Computed values

[r2SCAN] Na6TeO6 (space group R-3): average volume per atom = 13 Å³/atom